Calculated properties

Within r²SCAN+rVV10 with HSE06 band edges, a film of Sr(001) on La2O3(0001) is found to have an n-type Schottky barrier of 0.754 eV. Within DFT-r2SCAN, Zr impurity at the Pt site of the PtSi(001)/Si(001) heterointerface (0.84×10¹⁴ atoms/cm²) (remark: the Fermi level reaches a band edge; an idealized interface; this method failed its lab check) is found to have a Schottky barrier height for electrons, φBn of 0.66 eV and a p-type Schottky barrier height of 0.12 eV. YbInI4 (P2/m) was studied in r²SCAN+rVV10, where its formation energy per atom equals -1.15 eV per atom. monoclinic Zr2Ti3Ge4 (P21/c) was studied in OFR2 (remark: doubtful: it includes the strain energy of another functional's geometry), where its formation energy per atom equals -0.87 eV per atom. triclinic Cu2Ru2O5 (P1) was studied in DFT-r2SCAN, where its largest atomic magnetic moment equals 1.00 μB, its Js equals 0.05 T and its magnitude of the spin polarisation P at the Fermi energy equals 18 %. Within r²SCAN+rVV10 shifted to the HSE06 gap, monoclinic CsAuPSe2S (C2/m) is found to have a refractive index n (λ → ∞) of 2.35, a high-frequency dielectric constant of 5.51, an optical constant n at 589 nm of 2.53, a long-wavelength birefringence of 0.164, a 589 nm birefringence of 0.263 and a direct absorption edge (α = 1 μm⁻¹) of 2.39 eV. Within DFT-r2SCAN, hexagonal SrGa2O4 (P63) is found to have a K0 of 80 GPa. Within DFT-r2SCAN, the V_Ti–V_O pair in rutile TiO2 (P42/mnm) (remark: sensitive to the host's soft mode; the host may rearrange around v_O–v_Ti(+2); a lower state of v_O–v_Ti(+2) may be missing; the host may rearrange around v_O–v_Ti(+1)) is found to have a (2+/1+) defect level above the top of the valence band of -0.11 eV.